Computed values

r²SCAN gives Co8Ti3Sc (R3m) (remark: doubtful: a missing or small moment may come from starting with too little spin, or none) a conventional cell volume (hexagonal axes, Z = 3) of 436.8 Å³ and a volume per atom of 12.13 Å³.
r²SCAN gives Ga3AgSc2 (P3m1) a unit cell volume of 110.2 Å³, a number of formula units Z of 1 and a volume per atom of 18.37 Å³.
r²SCAN gives RePdKO5 (Imma) a volume of the unit cell of 454.4 Å³ and a number of atoms in the cell of 32.
rev-vdW-DF2 predicts that ordered W0.5Mo0.5Te2 (Pmn21) has a conventional cell volume of 310.7 Å³ and a number of atoms in the cell of 12.
N12 gives Ti4N3 (I4/mmm) a conventional cell volume of 146.1 Å³ and a number of formula units Z of 2.
AM05 predicts that MoTaNbC3 (P4mm) has a conventional cell volume of 128.5 Å³ and a number of formula units Z of 2.
GGA-PBEsol gives RhIrTi2 (Fm-3m) a unit-cell volume of 233.1 Å³ and a number of atoms in the cell of 16.
GGA-PBEsol gives In2SnF6 (Fm-3m) a volume of the unit cell (Z = 4) of 631.6 Å³.
optB88-vdW predicts that L10 PdCo has a unit-cell volume (Z = 1) of 26.45 Å³.
HSE06+D3(BJ) predicts that AsOF (P21) has a unit cell volume (Z = 2) of 101.9 Å³ and a volume per atom of 16.98 Å³.
r²SCAN gives Al3PtMgCa2Ge2 (Amm2) a volume of the conventional unit cell of 346.3 Å³ and a number of formula units Z of 2.
DFT-LDA predicts that Bi2Te2S (R3m) has a unit cell volume (hexagonal axes, 15 atoms) of 447.2 Å³ and a volume per atom of 29.81 Å³.
r²SCAN gives ZnTe (R3m) a unit-cell volume (hexagonal axes) of 857.0 Å³, a number of formula units Z of 15 and a volume per atom of 28.57 Å³.
r²SCAN gives Cu3In2Ag (Amm2) a cell volume V of 190.6 Å³ and a number of atoms in the cell of 12.
r²SCAN gives Cu4AuU (F-43m) (remark: not the ground state; doubtful) a unit cell volume (24 atoms) of 359.6 Å³ and a volume per atom of 14.99 Å³.
PET-OMAD-S (machine-learned potential) predicts that Ag2Ga2SeTe3 (C2) has a conventional cell volume of 455.4 Å³ and a number of formula units Z of 2.
vdW-DF2 predicts that Ru2Nb2CN (Pm) has a volume of the unit cell (6 atoms) of 82.86 Å³.
PET-OMAD-S (machine-learned potential) predicts that Al2Cu2S2TeSe (P1) has a unit cell volume of 166.2 Å³ and a number of formula units Z of 1.
SevenNet-0 (machine-learned potential) gives RhIr8 (I4/mmm) a unit cell volume of 261.4 Å³ and a number of formula units Z of 2.
AM05 predicts that L12 Pt3Ag has a unit cell volume (Z = 1) of 60.71 Å³ and a volume per atom of 15.18 Å³.
r2SCAN+D4 predicts that NbIO2F4 (C2) has a unit cell volume (16 atoms) of 255.2 Å³.
EAM (force field) gives Cu3NiAl4 (Im-3m) a unit cell volume (Z = 2) of 221.4 Å³.
r²SCAN predicts that Ca2NbO4 (Pbam) has a unit cell volume (Z = 2) of 179.9 Å³.
r²SCAN gives Mg2AgAlS4 (I-42m) a cell volume V (16 atoms) of 351.5 Å³ and a volume per atom of 21.97 Å³.
rev-vdW-DF2 predicts that ordered CdS0.5Se0.5 (Amm2) has a unit cell volume of 188.7 Å³ and a number of atoms in the cell of 8.
GGA-PBE gives TaPbSe2 (P-6m2) a unit cell volume of 99.76 Å³ and a number of formula units Z of 1.
r²SCAN gives VBO4 (I41/amd) a unit cell volume (24 atoms) of 190.1 Å³.
HSE predicts that MgPd2Zn5 (C2/m) has a cell volume of 246.8 Å³ and a number of formula units Z of 2.
r²SCAN predicts that In2ZnLa3 (P-3m1) has a cell volume of 357.7 Å³, a number of atoms in the cell of 12 and a volume per atom of 29.81 Å³.
PET-OMat-S (machine-learned potential) predicts that MnRh (P4/mmm) (remark: not the ground state) has a volume of the unit cell (2 atoms) of 24.96 Å³ and a volume per atom of 12.48 Å³.
vdW-DF2 predicts that La3ZnO (Pm-3m) has a unit cell volume (5 atoms) of 136.5 Å³.
SevenNet-0 (machine-learned potential) predicts that NiAs-type ScTe (P63/mmc) has a unit cell volume of 102.4 Å³ and a number of atoms in the cell of 4.